1. ZrAuGa2 (P4/mmm), at 1.5 GPa: HSE06 hybrid DFT (remark: without LO-TO splitting) highest zone-center phonon frequency 230 cm⁻¹
2. MgZnMn4S8 (I-4m2): r2SCAN meta-GGA (remark: without LO-TO splitting) highest zone-center phonon frequency 375 cm⁻¹
3. ordered AlOI0.75Br0.25 (Cm): rVV10 (remark: without LO-TO splitting) highest zone-center phonon frequency 645 cm⁻¹
4. Rb2Ni2TeO6 (C2/m): r2SCAN+U (remark: without LO-TO splitting) highest zone-center phonon frequency 643 cm⁻¹
5. La3Zn4Si2 (P-62m): PET-OMAD-S (machine-learned potential) (remark: without LO-TO splitting) highest zone-center phonon frequency 269 cm⁻¹
6. CaV4O10 (Pmm2): r2SCAN+U (remark: without LO-TO splitting) highest zone-center phonon frequency 1061 cm⁻¹
7. ordered In0.25Ga0.75P0.75Sb0.25 (R3m): r2SCAN meta-GGA (remark: without LO-TO splitting) highest zone-center phonon frequency 365 cm⁻¹